Computed values

compound & symmetry & theory & result \\
\hline
BeNaBO3 & P-1, No. 2 & r2SCAN & electron effective mass at 10° from the c axis 0.46 mₑ; effective mass m_n* for electrons 18° away from the a axis 0.57 mₑ; effective electron mass at 11° to the b* axis 0.62 mₑ \\
NaAg2PSe4 & I-42m & r2SCAN+rVV10 & ab-plane effective electron mass 0.19 mₑ; electron mass parallel to the c-axis 0.21 mₑ \\
Mn4Ca4O11 & P2_1, No. 4 & r2SCAN+U & electron effective mass along a 0.62 mₑ; electron mass parallel to the c-axis 2.1 mₑ; effective electron mass in the b direction 2.3 mₑ \\
C13H10BrNO & P2_1, No. 4 & r2SCAN+rVV10 & electron effective mass perpendicular to the ab plane 2.6 mₑ; electron effective mass along a 3.7 mₑ; effective electron mass in the b direction 43 mₑ \\
ordered In0.5Ga0.5F2 & C2/c, No. 15 & r2SCAN & electron effective mass at 4° from the c axis 0.62 mₑ; effective electron mass in the b direction 0.72 mₑ; electron effective mass at 4° from the normal to the bc plane 0.73 mₑ \\
Os2TlKO8 & C2/m, No. 12 & r2SCAN & effective electron mass in the b direction 6.7 mₑ; electron effective mass at 17° from the c axis 10 mₑ; electron effective mass at 17° from the normal to the bc plane 14 mₑ \\
CdSbAt & P2_1/m, No. 11 & r2SCAN+rVV10 & effective electron mass in the b direction 0.097 mₑ; electron effective mass in a direction tilted 13 degrees from the perpendicular to the ab plane 0.18 mₑ; effective mass m_n* for electrons 13° away from the a axis 0.43 mₑ \\
YInP2O8 & I-4m2, No. 119 & r2SCAN & ab-plane effective electron mass 0.49 mₑ; electron mass parallel to the c-axis 0.71 mₑ \\
AuPd2F8 & C2/m, No. 12 & r2SCAN & effective electron mass in the b direction 0.54 mₑ; effective mass m_n* for electrons 6° away from the a axis 6.4 mₑ; electron effective mass in a direction tilted 6 degrees from the perpendicular to the ab plane 16 mₑ \\
Bi6O5F8 & P1, No. 1 & r2SCAN & electron effective mass at 3° from the normal to the bc plane 0.45 mₑ; electron effective mass at 4° from the c axis 0.63 mₑ; electron effective mass m_e* (3° off the b-axis) 1.8 mₑ \\
AgLi4Br5 & P3m1, No. 156 & r2SCAN+rVV10 & ab-plane effective electron mass 0.40 mₑ \\
AcO2H2Cl & P2_1/m, No. 11 & r2SCAN & effective mass m_n* for electrons 4° away from [101] 0.44 mₑ; effective mass of electrons in the plane perpendicular to that direction 0.39 mₑ \\
PuErK2Te4 & P2/m, No. 10 & r2SCAN+rVV10 & effective electron mass in the b direction 4.9 mₑ; effective mass m_n* for electrons 3° away from the a axis 17 mₑ \\
Ba2PoO5 & C2/c & r2SCAN & electron effective mass in a direction tilted 18 degrees from the perpendicular to the ab plane 0.55 mₑ; effective mass m_n* for electrons 18° away from the a axis 0.72 mₑ; effective electron mass in the b direction 0.88 mₑ \\
KAg3CdC6N6 & P312, No. 149 & r2SCAN & ab-plane effective electron mass 0.45 mₑ; electron mass parallel to the c-axis 2.5 mₑ \\
Cu3P4S3I3 & Pnma, No. 62 & r2SCAN+rVV10 & electron effective mass along a 1.5 mₑ; effective electron mass in the b direction 2.3 mₑ; electron mass parallel to the c-axis 9.4 mₑ \\
Rb6GeBr8 & R-3, No. 148 & r2SCAN+rVV10 & ab-plane effective electron mass 3.2 mₑ; electron mass parallel to the c-axis 2.7 mₑ \\
TbPbRbBr6 & P-31c, No. 163 & r2SCAN+rVV10 & ab-plane effective electron mass 4.2 mₑ; electron mass parallel to the c-axis 10 mₑ \\
Na2LiMn(CO3)(PO4) & P21/m & r2SCAN+U & effective mass m_n* for electrons 14° away from the a axis 0.56 mₑ; effective electron mass in the b direction 0.60 mₑ; electron effective mass in a direction tilted 14 degrees from the perpendicular to the ab plane 0.62 mₑ \\
ordered Ga1.5Al0.5O3 & P-1, No. 2 & r2SCAN & electron effective mass in a direction tilted 31 degrees from the perpendicular to the ab plane 0.30 mₑ; effective mass m_n* for electrons 40° away from the a axis 0.31 mₑ; effective electron mass at 43° to the b* axis 0.32 mₑ \\
HgMnGa4S8 & P-4 & r2SCAN & ab-plane effective electron mass 0.28 mₑ; electron mass parallel to the c-axis 0.32 mₑ \\
Ni(SO4)2 & R3 & r2SCAN+U & ab-plane effective electron mass 3.1 mₑ \\
Ag2SeS3 & Cc & r2SCAN & effective mass m_n* for electrons 11° away from the a axis 0.41 mₑ; effective electron mass in the b direction 0.58 mₑ; electron effective mass in a direction tilted 11 degrees from the perpendicular to the ab plane 1.6 mₑ \\
CsNH4O & P2_1/c, No. 14 & r2SCAN+rVV10 & electron effective mass at 4° from the c axis 0.38 mₑ; electron effective mass at 4° from the normal to the bc plane 0.44 mₑ; effective electron mass in the b direction 0.45 mₑ \\
C15H18Cl2S2 & C2/c, No. 15 & r2SCAN+rVV10 & electron effective mass at 7° from the c axis 3.3 mₑ; electron effective mass at 7° from the normal to the bc plane 8.0 mₑ; effective electron mass in the b direction 14 mₑ \\
SnCoZnO4 & Imma, No. 74 & r2SCAN+U & electron mass parallel to the c-axis 0.27 mₑ; effective electron mass in the b direction 0.27 mₑ; electron effective mass along a 0.28 mₑ \\
Ba2PoI2 & P-3m1, No. 164 & r2SCAN+rVV10 & ab-plane effective electron mass 0.48 mₑ; electron mass parallel to the c-axis 0.55 mₑ \\
BaHfBr6 & C2/m & r2SCAN+rVV10 & electron effective mass at 6° from the normal to the bc plane 0.98 mₑ; effective electron mass in the b direction 1.2 mₑ; electron effective mass at 6° from the c axis 2.1 mₑ \\
AlBiK2Te4 & I-42m, No. 121 & r2SCAN+rVV10 & ab-plane effective electron mass 0.71 mₑ; electron mass parallel to the c-axis 0.25 mₑ \\
Na4K2Ge2O7 & P2_1, No. 4 & r2SCAN & effective electron mass in the b direction 0.42 mₑ; effective mass m_n* for electrons 6° away from [101] 0.45 mₑ; effective mass m_n* for electrons 6° away from [10−1] 0.46 mₑ \\
Li2Ba2SbAs & P-6m2 & r2SCAN+rVV10 & ab-plane effective electron mass 0.34 mₑ; electron mass parallel to the c-axis 0.82 mₑ \\
InMnCsCl6 & P312, No. 149 & r2SCAN+U+rVV10 & ab-plane effective electron mass 0.97 mₑ; electron mass parallel to the c-axis 1.3 mₑ \\